With r²SCAN, we obtain for Rb2Ca2Si3O9 in Pc, monoclinic (remark: signs depend on the cell's orientation) a r62 of 0.18 pm/V, a r31 of 0.17 pm/V, a r11 of 0.08 pm/V and a r13 of 0.06 pm/V.
Calculations on the iron telluride FeTe5 in Cmmm, orthorhombic with GGA-PBEsol yield a heat of formation of 0.08 eV atom⁻¹.
Calculations on Cd5SeS4 in R3m with r²SCAN yield an ordinary index of refraction n_o (E ⊥ c) of 2.391 and a refractive index n_c (E ∥ c) of 2.384.
Calculations on the strontium lanthanum silicide Sr2LaSi6 in P6/mmm, hexagonal with r²SCAN yield a wavelength of the reflectance dip of 460 nm and a R at the reflectance dip of 36 %.
Calculations on Cs2Tb6N2Te7 in C2/m, monoclinic with r2SCAN+rVV10 (remark: 4f levels left out) yield an energy above the convex hull of 0.0 meV/atom, a calculated density of 6.40 g/cm3 and a SOC-corrected formation energy of -1.760 eV atom⁻¹.
With DFT-LDA, we obtain for Mg2SiGeP2As2 in C2, monoclinic (remark: doubtful: it includes the strain energy of another functional's geometry) a formation energy referenced to the I212121 phases of MgSiPAs and MgGePAs of -0.562 meV/atom.
With r²SCAN, we obtain for the gallium neptunium oxide GaNpO in Pmmn, orthorhombic a net magnetic moment μ of 1.44 Bohr magnetons per atom.
Calculations on a (100)-oriented half-Heusler ScPdSb surface in F-43m, cubic with r²SCAN (remark: may be polar) yield a surface energy σ of 1.32 J/m^2.
Calculations on CsCl-type RhIn (+1.6% biaxial strain in the (110) plane, other dimensions held) with OFR2 yield a computed energy gap of 0.00 eV.
With HSE06+D3(BJ), we obtain for Zr2SiAsTe2 in P-4m2, tetragonal (+1.5% biaxial strain in the (001) plane) (remark: doubtful: it relaxed to a cell whose proportions differ from the given one's by over 8%) a lowest q = 0 optical phonon frequency ν_opt (minus sign if imaginary) of 87.41 cm-1.
With HSE, we obtain for CuNb2Se4S2 in C2/m a computed energy gap of 0.00 eV.
Calculations on Ba2IrO5 in Pnma (at 300 K) with r²SCAN yield a percentage ratio of third-order to harmonic forces under classical thermal sampling of 18, a percentage share of four-phonon interactions in the scattering of heat-conducting phonons of 11 and a 100 × κ_C/(κ_P + κ_C) of 19.
Calculations on a (010) slab of strontium calcium cobalt nitride SrCaCoN2 in C2/m, monoclinic with r²SCAN yield a surface energy σ of 0.70 J/m^2.
With r2SCAN with HSE06 band edges, we obtain for O vacancy in Ba3MgTa2O9 in P-3m1 (site 6i at 0.17 0.83 0.68) (remark: further charges may be stable) an emission bandwidth at 300 K for hole capture by a center of charge +1 of 0.67 eV.
Calculations on C4H7CuNO5 in P2_1/c, monoclinic with HSE yield an electronic dielectric constant of 2.55, an index of refraction of 1.60, a birefringence magnitude of 0.052, a R (below E_g) of 0.053 and an electronic polarizability α_e of 13.2 Å³ per formula unit.
Calculations on a (001)-oriented ordered Ag2Te0.5S2.5 surface in I4/m, tetragonal (top layer Ag4TeS5, then Ag4TeS5) with r²SCAN yield an average surface stress (f_xx + f_yy)/2 (positive in tension) of 0.9 N/m.
Calculations on NaBaAgPbSe4 in I-4, tetragonal with HSE yield a heat of formation of -0.94 eV atom⁻¹.
With r2SCAN+rVV10, we obtain for amorphous Al-Si-Y-O-N (cation ratio Al:Si:Y = 75:16:9, N/(N+O) = 0.39) (remark: a learned potential made the glass; this method failed its lab check; its conductivities tend to be low) a 100 K thermal conductivity by the Allen-Feldman (AF) method of 0.490 W/(m K), a 150 K thermal conductivity by the Allen-Feldman (AF) method of 0.778 W/(m K), a 200 K thermal conductivity by the Allen-Feldman (AF) method of 0.997 W/(m K), a 250 K thermal conductivity by the Allen-Feldman (AF) method of 1.16 W/(m K), a 400 K thermal conductivity by the Allen-Feldman (AF) method of 1.43 W/(m K) and a 500 K thermal conductivity by the Allen-Feldman (AF) method of 1.52 W/(m K).
With r²SCAN, we obtain for Sr3O2(AsO4) in Cmc2_1, orthorhombic an electron mass parallel to the c-axis of 2.0 m₀.
With HSE, we obtain for the lithium palladium fluoride Li2PdF5 in Cmcm, orthorhombic a computed lowest direct bandgap of 2.90 eV.
Calculations on intermetallic Ni5Pt4Cu in C2/m, monoclinic with r²SCAN yield an elastic tensor component C11 of 345 GPa, an elastic tensor component C12 of 180 GPa, an elastic tensor component C13 of 128 GPa, an elastic tensor component C22 of 306 GPa, an elastic tensor component C23 of 185 GPa and an elastic tensor component C33 of 343 GPa.
Calculations on the francium neptunium fluoride Fr4NpF10 in I4/m, tetragonal with r²SCAN yield a Np atomic magnetic moment μ(Np) of 0.97 μ_B.
Calculations on intermetallic Zr2Ir3Pt3 in Pmmm, orthorhombic with GGA-PBEsol yield a net magnetic moment μ of 0.00 Bohr magnetons per atom.
With r²SCAN, we obtain for the cesium potassium neptunium oxide Cs3K2NpO6 in C2/m, monoclinic an electron density-of-states effective mass of 36 m₀, an effective density of states in the conduction band at 300 K of 5.5e+21 per cm³, an energy of the next conduction band above the lowest one of 0.88 eV, a m_h* of 3.2 m₀, a density-of-states mass m_d* for holes of 8.7 m₀ and an effective density of states in the valence band at 300 K of 6.5e+20 per cm³.